Compound & Space group & Functional & Result \\
\hline
GeHCl$_{2}$F & P2$_{1}$/c & r²SCAN+D4 & E$_{latt}$ 46.6 kJ/mol \\
HgBrCl & Cmc2$_{1}$ & r²SCAN+D4 & E$_{latt}$ 80.4 kJ/mol \\
hypochlorous acid (HClO) & P2$_{1}$2$_{1}$2$_{1}$ & r²SCAN+D4 & E$_{latt}$ 51.4 kJ/mol; lattice energy without dispersion correction 43.4 kJ/mol \\